MnRbC₃N₃ (No. 225) by SevenNet-0 (machine-learned potential) -> longitudinal speed of sound in a polycrystal 4.952 km/s, transverse speed of sound in a polycrystal 1.621 km/s, elastic Debye temperature 217.8 K
ordered LiTlS₀.₅Te₀.₅Se (No. 1) by HSEsol -> longitudinal speed of sound in a polycrystal 2.984 km/s, transverse speed of sound in a polycrystal 1.557 km/s, elastic Debye temperature 173.2 K
Ru₆WNbSi₄ (No. 139) by PBEsol -> longitudinal speed of sound in a polycrystal 6.545 km/s, transverse speed of sound in a polycrystal 3.432 km/s, elastic Debye temperature 484.2 K
VFe4Pd (F-43m) by MACE-MPA-0 (machine-learned potential) -> longitudinal speed of sound in a polycrystal 6.006 km/s, transverse speed of sound in a polycrystal 3.354 km/s, elastic Debye temperature 476.1 K
SnIrV (No. 216) by PET-OMat-S (machine-learned potential) -> longitudinal speed of sound in a polycrystal 4.235 km/s, transverse speed of sound in a polycrystal 1.755 km/s, elastic Debye temperature 222.1 K
Ba₃SiO (No. 221) by LDA -> longitudinal speed of sound in a polycrystal 4.087 km/s, transverse speed of sound in a polycrystal 2.358 km/s, elastic Debye temperature 253.7 K
AlRhTiMg (No. 216) by PET-OMat-S+D3(BJ) (machine-learned potential) -> longitudinal speed of sound in a polycrystal 6.375 km/s, transverse speed of sound in a polycrystal 3.479 km/s, elastic Debye temperature 471.1 K
PdNiO₂ (No. 98) by PBEsol -> longitudinal speed of sound in a polycrystal 5.848 km/s, transverse speed of sound in a polycrystal 2.472 km/s, elastic Debye temperature 375.1 K
Al3GaAs2Sb2 (C2) by MACE-MPA-0 (machine-learned potential) -> longitudinal speed of sound in a polycrystal 4.767 km/s, transverse speed of sound in a polycrystal 2.604 km/s, elastic Debye temperature 290.4 K
ordered Zr₀.₇₅Ti₀.₂₅NiGe (No. 215) by PBEsol -> longitudinal speed of sound in a polycrystal 6.063 km/s, transverse speed of sound in a polycrystal 3.445 km/s, elastic Debye temperature 452.5 K